Calculated properties

Crystal & Symmetry & System & Method & Remark & Result \\
\hline
ferroelectric orthorhombic hafnium oxide & - & hafnium-site lanthanum next to hafnium-site scandium (LaHf–ScHf) & r2SCAN & the host may rearrange around La_Hf–Sc_Hf(0) & ε(0/-2) − E$_{v}$ 0.50 eV \\
Rb2TbScTe4 & P2/m & Sc vacancy & HSE06 & 4f levels left out & ε(-1/-3) − E$_{v}$ 0.76 eV; E$_{c}$ − ε(-1/-3) 0.95 eV \\
Mg$_{4}$Sb$_{2}$O$_{9}$ & P$\bar{3}$c1, trigonal & interstitial oxygen (O$_{\mathrm{i}}$) & HSE06 & - & ε(+2/+1) − E$_{v}$ 0.35 eV; E$_{c}$ − ε(+2/+1) 4.47 eV; ε(+1/0) − E$_{v}$ 0.67 eV; donor ionization energy (+1/0) 4.16 eV; ε(0/-2) − E$_{v}$ 3.74 eV; E$_{c}$ − ε(0/-2) 1.08 eV \\
AlGaZnO$_{4}$ & Imma, orthorhombic & gallium-site silicon (SiGa) & HSE06 & - & ε(+1/0) − E$_{v}$ 5.05 eV; donor ionization energy (+1/0) 0.05 eV \\
barytocalcite barium calcium carbonate & - & oxygen-site nitrogen (NO), 4f position, fractional coordinates 0.35, 0.54, 0.11 & HSE06 & - & ε(+1/0) − E$_{v}$ 1.12 eV; donor ionization energy (+1/0) 5.61 eV; acceptor ionization energy (0/-1) 2.69 eV; E$_{c}$ − ε(0/-1) 4.03 eV \\
2H-MoS2 & P63/mmc & C on S's site next to a vacancy of S & HSE06 & - & acceptor ionization energy (0/-1) 0.82 eV; E$_{c}$ − ε(0/-1) 0.61 eV; ε(-1/-2) − E$_{v}$ 1.30 eV; E$_{c}$ − ε(-1/-2) 0.14 eV \\
ZnMgTe$_{2}$ & I$\bar{4}$2d, tetragonal & vacancy on the magnesium sublattice (VMg) & HSE06 & further charges may be stable & ε(+2/0) − E$_{v}$ 0.43 eV; E$_{c}$ − ε(+2/0) 2.36 eV; acceptor ionization energy (0/-1) 0.76 eV; E$_{c}$ − ε(0/-1) 2.03 eV; ε(-1/-2) − E$_{v}$ 0.85 eV; E$_{c}$ − ε(-1/-2) 1.94 eV \\
Sr2CoTaO6 & Fm-3m & F on O's site & r2SCAN with HSE06 band edges & - & ε(+1/0) − E$_{v}$ 2.86 eV; donor ionization energy (+1/0) 1.12 eV \\
InZn$_{2}$AgTe$_{4}$ & I$\bar{4}$2m, tetragonal & silver-site strontium (SrAg) & HSE06 & further charges may be stable & ε(+1/-1) − E$_{v}$ 1.51 eV; E$_{c}$ − ε(+1/-1) 0.02 eV \\
Zn$_{4}$SeS$_{3}$ & R3m, rhombohedral & interstitial hydrogen (H$_{\mathrm{i}}$) & DD-RSH-CAM & - & ε(+1/-1) − E$_{v}$ 2.20 eV; E$_{c}$ − ε(+1/-1) 1.14 eV \\
SnGeS$_{3}$ & P2$_{1}$/c, monoclinic & tin-site indium (InSn) & DD-RSH-CAM & further charges may be stable & ε(+1/-1) − E$_{v}$ 1.07 eV; E$_{c}$ − ε(+1/-1) 1.38 eV \\
alpha-zinc metaphosphate & - & oxygen-site fluorine (FO), Wyckoff site 8f, x = 0.15, y = 0.26, z = 0.19 & r2SCAN with HSE06 band edges & - & ε(+1/-1) − E$_{v}$ 4.84 eV; E$_{c}$ − ε(+1/-1) 2.24 eV \\
beta-silicon nitride & - & silicon-site germanium next to interstitial hydrogen (Ge$_{\mathrm{Si}}$–H$_{\mathrm{i}}$) & HSE06 & - & ε(+1/-1) − E$_{v}$ 3.02 eV; E$_{c}$ − ε(+1/-1) 2.76 eV \\
K$_{3}$BAs$_{2}$ & C2/c, monoclinic & arsenic-site oxygen (OAs) & r2SCAN+rVV10 with HSE06 band edges & - & ε(+1/0) − E$_{v}$ 1.71 eV; donor ionization energy (+1/0) 0.40 eV; acceptor ionization energy (0/-1) 1.93 eV; E$_{c}$ − ε(0/-1) 0.17 eV \\
Al$_{3}$GaN$_{4}$ & Pm, monoclinic & nitrogen on the gallium site (NGa) & r2SCAN with HSE06 band edges & - & ε(-1/-2) − E$_{v}$ 3.63 eV; E$_{c}$ − ε(-1/-2) 1.30 eV; ε(-2/-3) − E$_{v}$ 4.03 eV; E$_{c}$ − ε(-2/-3) 0.90 eV \\
Mg$_{3}$Ba$_{2}$F$_{10}$ & C2/m, monoclinic & barium on the magnesium site (BaMg), atomic position 4i: 0.43, 0, 0.55 & DD-RSH-CAM & further charges may be stable & ε(+1/0) − E$_{v}$ 3.90 eV; donor ionization energy (+1/0) 9.51 eV; ε(0/-2) − E$_{v}$ 12.47 eV; E$_{c}$ − ε(0/-2) 0.93 eV \\
amorphous La2Si2O7 & - & Fe on Si's site, mean over sites & HSE06 & this method failed its lab check; a learned potential made the glass & ε(-2/-3) − E$_{v}$ 5.27 eV; E$_{c}$ − ε(-2/-3) 0.56 eV \\
hexagonal La2O3 & P-3m1 & interstitial H & HSE06 & - & ε(+1/-1) − E$_{v}$ 3.34 eV; E$_{c}$ − ε(+1/-1) 1.97 eV \\
Ti$_{2}$CaO$_{5}$ & Pbam, orthorhombic & calcium-site lanthanum (LaCa) & r2SCAN with HSE06 band edges & further charges may be stable; Its formation energy is below zero at every Fermi level, so either the crystal takes up this defect in bulk, or a competing phase that would limit it isn't listed & ε(+1/0) − E$_{v}$ 3.69 eV; donor ionization energy (+1/0) 0.60 eV \\
Au$_{3}$Y$_{3}$Sb$_{4}$ & I$\bar{4}$3d, cubic & antimony-site tin (SnSb) & r2SCAN with HSE06 band edges & further charges may be stable & ε(+2/0) − E$_{v}$ 0.17 eV; E$_{c}$ − ε(+2/0) 0.80 eV; acceptor ionization energy (0/-1) 0.19 eV; E$_{c}$ − ε(0/-1) 0.78 eV \\
ZnBaPF & P4/nmm, tetragonal & phosphorus on the fluorine site (PF) & r2SCAN with HSE06 band edges & further charges may be stable & acceptor ionization energy (0/-1) 0.96 eV; E$_{c}$ − ε(0/-1) 0.27 eV \\
MgGeTeO$_{6}$ & P$\bar{3}$1c, trigonal & magnesium-site cobalt (CoMg) & r2SCAN with HSE06 band edges & - & ε(+2/+1) − E$_{v}$ 0.58 eV; E$_{c}$ − ε(+2/+1) 4.14 eV; ε(+1/0) − E$_{v}$ 1.67 eV; donor ionization energy (+1/0) 3.06 eV \\
Pb$_{5}$O$_{4}$(SO$_{4}$) (tetrabasic lead sulfate) & P2$_{1}$/c, monoclinic & lead-site thallium (TlPb), reduced coordinates (0.38, 0.06, 0.62), position 4e & DD-RSH-CAM & - & ε(+1/-1) − E$_{v}$ 1.34 eV; E$_{c}$ − ε(+1/-1) 2.91 eV \\
CaZn2Sb2 & P-3m1 & Al on Zn's site & DD-RSH-CAM & further charges may be stable & ε(+1/0) − E$_{v}$ 0.58 eV; donor ionization energy (+1/0) 0.00 eV \\